Computed values

According to HSE06 hybrid DFT, ordered Rb$_{0.8}$K$_{0.2}$F [I4/m] has a theoretical band gap of 7.71 eV. According to a learned potential, at 300 K with vibrations, on a structure that the potential relaxed and DFT didn't, LiNi$_{3}$O$_{4}$ [Pm$\bar{3}$m] has a volume at 300 K with vibrations by a learned potential of 8.53 Å³ per atom.